Simulation summary

Crystal; Space group; Theory; Result
AgZn2Ga; P4/mmm, tetragonal; PBEsol; "cell volume V 61.62 Å³; number of formula units Z 1"
Cs2Cu2SnS4; C2, monoclinic; r2SCAN; "cell volume V 553.0 Å³; number of atoms in the cell 18; volume per atom 30.72 Å³"
Na2MgCl4; Cmmm, orthorhombic; PBEsol; "cell volume V (14 atoms) 336.9 Å³; volume per atom 24.06 Å³"
Pd3TeSe; R3, rhombohedral; r²SCAN+SOC; cell volume V (hexagonal axes, Z = 3) 302.0 Å³